Crystal, Space group, Method, Remark, Result
W2MoGeSi5, No. 42, DFT (r2SCAN), -, volume of the unit cell (Z = 4) 491.8 Å³
Ta6Ni16Be7, No. 225, DFT (r2SCAN), -, cell volume 1283 Å³; number of formula units Z 4
rubidium aluminate, No. 92, DFT (PBE), -, cell volume (16 atoms) 258.7 Å³; volume per atom 16.17 Å³
HfZr2CN2, No. 71, DFT (PBEsol), -, unit cell volume (12 atoms) 143.7 Å³; volume per atom 11.98 Å³
SrRhBi2, No. 129, r²SCAN+rVV10, -, volume of the unit cell (8 atoms) 221.0 Å³; volume per atom 27.62 Å³
MnFe2Pb3, No. 65, r²SCAN+rVV10, -, conventional cell volume (12 atoms) 250.2 Å³
Sn2V2CGe3, No. 25, PET-OMat-S (machine-learned potential), -, cell volume (8 atoms) 174.1 Å³; volume per atom 21.77 Å³
ZrSSe, No. 62, GFN1-xTB (tight binding), doubtful: it relaxed to a cell whose proportions differ from the given one's by over 8%, cell volume V 260.8 Å³; number of atoms in the cell 12
LiBaV2F11, No. 87, PBE+U, -, unit cell volume (Z = 4) 712.8 Å³
Ti2Co3Ir, No. 166, DFT (PBEsol), -, conventional cell volume (hexagonal axes) 228.7 Å³; number of atoms in the cell 18; volume per atom 12.70 Å³
Heusler LuCu2In, No. 225, DFT (r2SCAN), -, unit-cell volume 273.6 Å³; number of formula units Z 4; volume per atom 17.10 Å³
VNbS4, Cmmm, MACE-MPA-0 (machine-learned potential), -, volume of the conventional unit cell (Z = 2) 227.6 Å³
Fe3Zn, Pm-3m, MACE-MPA-0 (machine-learned potential), -, volume of the conventional unit cell (Z = 1) 48.71 Å³
AlBAs2, No. 156, DFT (PBEsol), -, unit cell volume 72.44 Å³; number of atoms in the cell 4; volume per atom 18.11 Å³
K2LaClF4, No. 123, DFT (r2SCAN), -, unit cell volume (8 atoms) 158.9 Å³
rhodium orthovanadate, No. 30, r²SCANh, -, volume of the unit cell 119.4 Å³; number of formula units Z 2
Sn2ZrNbO6, No. 25, optB88-vdW, -, volume of the conventional unit cell 144.1 Å³; number of formula units Z 1; volume per atom 14.41 Å³
Ba3La2Y2O9, R3, DFT (PBEsol), -, unit cell volume (hexagonal axes) 863.5 Å³; number of atoms in the cell 48
Ca2AuAs, No. 225, DFT (LDA), -, volume of the unit cell (16 atoms) 351.5 Å³
Ta6N2H, P-31m, DFT (r2SCAN), -, unit cell volume (Z = 1) 119.4 Å³
palladium, No. 225, DFT (PBEsol), -, cell volume (4 atoms) 58.43 Å³; volume per atom 14.61 Å³
CuYSn, No. 186, AM05, -, unit-cell volume 125.1 Å³; number of atoms in the cell 6; volume per atom 20.85 Å³
orthorhombic tridymite (silicon(IV) oxide), No. 20, PW91, -, conventional cell volume (24 atoms) 374.8 Å³
ordered Hf0.5Zr1.5Pd, No. 99, DFT (r2SCAN), -, unit-cell volume (6 atoms) 119.0 Å³